Q: What does r2SCAN meta-GGA give for the 99Ru Mössbauer spectrum of WRu2Ir (space group Ama2)?
A: The average Mössbauer isomer shift (IS) referenced to ruthenium metal is -0.02 mm/s.

Task: estimate the r2SCAN meta-GGA result for ruthenium-99 Mössbauer spectra of orthorhombic Ga2Ru3Ge (space group Cmmm, #65).
Answer: average Mössbauer isomer shift (IS) referenced to ruthenium metal -0.61 mm/s